DFT results

Compound  Symmetry  Method  Remark  Result
monoclinic S8 Ta5  C2/m  PBEsol  -  conventional cell volume 464.6 Å³; number of atoms in the cell 26
spinel FeCr$_{2}$O$_{4}$  -  r2SCAN+D3  D3 may have made this false  volume of the unit cell 577.4 Å³; number of atoms in the cell 56
tetragonal Mg1 O6 W2  P4$_{2}$/mnm  r2SCAN+rVV10  -  unit cell volume 194.2 Å³; number of formula units Z 2; volume per atom 10.79 Å³
hexagonal La$_{2}$O$_{2}$S  -  PET-OMAD-S (machine-learned potential)  -  conventional cell volume (Z = 1) 98.04 Å³
monoclinic As1 P3  Cm  PBE+D3(BJ)  -  volume of the unit cell (Z = 2) 149.7 Å³
trigonal Au5 Bi1 Sn4  P3m1  r²SCAN  -  unit cell volume 245.4 Å³; number of formula units Z 1
triclinic O12 Se4 Te1 Ti1  P-1  MACE-MPA-0 (machine-learned potential)  -  cell volume (18 atoms) 290.7 Å³; volume per atom 16.15 Å³
RuWO5  I4mm  OFR2  -  unit cell volume 237.1 Å³; number of atoms in the cell 14
tetragonal Ag1 In3 Y1  I4mm  r²SCAN  -  volume of the unit cell 242.9 Å³; number of atoms in the cell 10; volume per atom 24.29 Å³
monoclinic Ag2 Hg1 S3 Sn1 Te1  Cm  r2SCAN+rVV10  -  volume of the conventional unit cell 416.8 Å³; number of atoms in the cell 16
permingeatite (Cu$_{3}$SbSe$_{4}$)  -  r2SCANh  -  volume of the unit cell 360.3 Å³; number of atoms in the cell 16; volume per atom 22.52 Å³
tetragonal Mn2 P1 Si1 Y1  I4mm  HSE06  doubtful  conventional cell volume (Z = 2) 168.2 Å³